{"compound": "Y2PtZn", "space_group": "Fm-3m", "method": "DFT-r2SCAN", "α_sol (flat surface) [%]": 40, "−ε_1/ε_2 at 633 nm": 0.52, "reflectance R at λ = 633 nm [%]": 51, "daylight transmittance at a film thickness of 10 nm [%]": 55}
{"compound": "SrAg₂Sn₂", "space_group": "I4/mmm", "method": "r2SCAN+rVV10", "α_sol (flat surface) [%]": 46, "−ε_1/ε_2 at 300 nm": 0.46}
{"compound": "Ca₂NbON₂", "space_group": "P3̄m1", "method": "r2SCAN+rVV10", "α_sol (flat surface) [%]": 64, "−ε_1/ε_2 at 1550 nm": 4.41, "reflectance R at λ = 1550 nm [%]": 68, "daylight transmittance at a film thickness of 10 nm [%]": 56, "reflectivity difference ΔR between polarisations at λ = 1550 nm [points]": 73, "E_p,mid/E_p,max of the three principal plasma energies": 1}
{"compound": "Pd₂Te", "space_group": "P4/nmm", "method": "DFT-r2SCAN", "α_sol (flat surface) [%]": 39, "−ε_1/ε_2 at 633 nm": 0.45, "reflectance R at λ = 633 nm [%]": 56, "daylight transmittance at a film thickness of 10 nm [%]": 39}
{"compound": "SrAu2", "space_group": "Imma", "method": "r2SCAN+rVV10", "α_sol (flat surface) [%]": 46, "−ε_1/ε_2 at 633 nm": 0.00, "reflectance R at λ = 633 nm [%]": 42, "daylight transmittance at a film thickness of 10 nm [%]": 33, "reflectivity difference ΔR between polarisations at λ = 633 nm [points]": 29}
{"compound": "Cu₃AlO₂", "space_group": "P3̄m1", "method": "DFT-r2SCAN", "α_sol (flat surface) [%]": 51, "E_p,mid/E_p,max of the three principal plasma energies": 1}
{"compound": "PdSn₄", "space_group": "Ccce", "method": "DFT-r2SCAN", "α_sol (flat surface) [%]": 28, "−ε_1/ε_2 at 532 nm": 0.64, "reflectance R at λ = 532 nm [%]": 72, "daylight transmittance at a film thickness of 10 nm [%]": 12, "reflectivity difference ΔR between polarisations at λ = 532 nm [points]": 8, "E_p,mid/E_p,max of the three principal plasma energies": 0.99}
{"compound": "SrAlSi", "space_group": "P6̄m2", "method": "DFT-r2SCAN", "α_sol (flat surface) [%]": 58, "−ε_1/ε_2 at 300 nm": 0.35, "reflectance R at λ = 300 nm [%]": 55, "daylight transmittance at a film thickness of 10 nm [%]": 42}
{"compound": "CaPt₂Al₂", "space_group": "I4/mmm", "method": "DFT-r2SCAN", "α_sol (flat surface) [%]": 28, "−ε_1/ε_2 at 633 nm": 1.19, "reflectance R at λ = 633 nm [%]": 75, "daylight transmittance at a film thickness of 10 nm [%]": 36}
{"compound": "BaMg2Pd", "space_group": "Cmcm", "method": "DFT-r2SCAN", "α_sol (flat surface) [%]": 37, "−ε_1/ε_2 at 633 nm": 0.62, "reflectance R at λ = 633 nm [%]": 61, "daylight transmittance at a film thickness of 10 nm [%]": 40, "reflectivity difference ΔR between polarisations at λ = 633 nm [points]": 21, "mean interband contribution to Im ε between 800 and 2500 nm": 33.0}
{"compound": "Sr₃PdGa₅", "space_group": "P6̄2m", "method": "DFT-r2SCAN", "α_sol (flat surface) [%]": 43, "−ε_1/ε_2 at 633 nm": 0.67, "reflectance R at λ = 633 nm [%]": 64, "daylight transmittance at a film thickness of 10 nm [%]": 46, "reflectivity difference ΔR between polarisations at λ = 633 nm [points]": 34, "mean interband contribution to Im ε between 800 and 2500 nm": 24.2}
{"compound": "Li₈AlN", "space_group": "P3m1", "method": "DFT-r2SCAN", "α_sol (flat surface) [%]": 16, "−ε_1/ε_2 at 800 nm": 5.88, "reflectance R at λ = 800 nm [%]": 92, "daylight transmittance at a film thickness of 10 nm [%]": 76, "reflectivity difference ΔR between polarisations at λ = 800 nm [points]": 3, "E_p,mid/E_p,max of the three principal plasma energies": 1}
{"compound": "ThMo₂Si₂C", "space_group": "P4/mmm", "method": "DFT-r2SCAN", "α_sol (flat surface) [%]": 45, "−ε_1/ε_2 at 800 nm": 0.00, "reflectance R at λ = 800 nm [%]": 58, "daylight transmittance at a film thickness of 10 nm [%]": 26, "reflectivity difference ΔR between polarisations at λ = 800 nm [points]": 7}
{"compound": "orthorhombic BaNi₂P₄", "method": "DFT-r2SCAN", "α_sol (flat surface) [%]": 55, "−ε_1/ε_2 at 633 nm": 0.00, "reflectance R at λ = 633 nm [%]": 42, "daylight transmittance at a film thickness of 10 nm [%]": 36, "reflectivity difference ΔR between polarisations at λ = 633 nm [points]": 15}
{"compound": "CaNiGe₂", "space_group": "Cmcm", "method": "DFT-r2SCAN", "α_sol (flat surface) [%]": 45, "−ε_1/ε_2 at 633 nm": 0.07, "reflectance R at λ = 633 nm [%]": 46, "daylight transmittance at a film thickness of 10 nm [%]": 41, "reflectivity difference ΔR between polarisations at λ = 633 nm [points]": 6, "mean interband contribution to Im ε between 800 and 2500 nm": 23.5}
{"compound": "ScAu₂In", "space_group": "Fm3̄m", "method": "DFT-r2SCAN", "α_sol (flat surface) [%]": 35, "−ε_1/ε_2 at 633 nm": 0.66, "reflectance R at λ = 633 nm [%]": 65, "daylight transmittance at a film thickness of 10 nm [%]": 32}
{"compound": "Heusler Cu₂HfAl", "method": "DFT-r2SCAN", "α_sol (flat surface) [%]": 47, "−ε_1/ε_2 at 800 nm": 0.00, "reflectance R at λ = 800 nm [%]": 52, "daylight transmittance at a film thickness of 10 nm [%]": 32}
{"compound": "Y₂Os₃Be", "space_group": "P6₃/mmc", "method": "DFT-r2SCAN", "α_sol (flat surface) [%]": 38, "−ε_1/ε_2 at 450 nm": 0.01, "reflectance R at λ = 450 nm [%]": 56, "reflectivity difference ΔR between polarisations at λ = 450 nm [points]": 8}
{"compound": "Ba2MgGe2", "space_group": "P4/mbm", "method": "r2SCAN+rVV10", "α_sol (flat surface) [%]": 57, "−ε_1/ε_2 at 555 nm": 0.00, "reflectance R at λ = 555 nm [%]": 43, "daylight transmittance at a film thickness of 10 nm [%]": 29, "reflectivity difference ΔR between polarisations at λ = 555 nm [points]": 8, "E_p,mid/E_p,max of the three principal plasma energies": 1}
{"compound": "ThSiI", "space_group": "P3̄m1", "method": "r2SCAN+rVV10", "α_sol (flat surface) [%]": 53, "−ε_1/ε_2 at 633 nm": 0.00, "reflectance R at λ = 633 nm [%]": 37}
{"compound": "BaPtP", "space_group": "P2₁3", "method": "DFT-r2SCAN", "α_sol (flat surface) [%]": 58, "−ε_1/ε_2 at 633 nm": 0.00, "reflectance R at λ = 633 nm [%]": 37, "daylight transmittance at a film thickness of 10 nm [%]": 33, "reflectivity difference ΔR between polarisations at λ = 633 nm [points]": 0}
{"compound": "LiAuZn", "space_group": "P3m1", "method": "DFT-r2SCAN", "α_sol (flat surface) [%]": 26, "−ε_1/ε_2 at 300 nm": 0.27, "reflectance R at λ = 300 nm [%]": 42, "daylight transmittance at a film thickness of 10 nm [%]": 25, "reflectivity difference ΔR between polarisations at λ = 300 nm [points]": 29}
{"compound": "Na9Li16Lu6Ir5", "space_group": "P4/mmm", "method": "DFT-r2SCAN", "α_sol (flat surface) [%]": 18, "−ε_1/ε_2 at 633 nm": 3.57, "reflectance R at λ = 633 nm [%]": 86, "daylight transmittance at a film thickness of 10 nm [%]": 68, "reflectivity difference ΔR between polarisations at λ = 633 nm [points]": 2, "E_p,mid/E_p,max of the three principal plasma energies": 1}
{"compound": "Rb₃Au₇", "space_group": "Cmmm", "method": "DFT-r2SCAN", "α_sol (flat surface) [%]": 56, "−ε_1/ε_2 at 633 nm": 0.00, "reflectance R at λ = 633 nm [%]": 33, "daylight transmittance at a film thickness of 10 nm [%]": 42, "reflectivity difference ΔR between polarisations at λ = 633 nm [points]": 26, "E_p,mid/E_p,max of the three principal plasma energies": 0.60}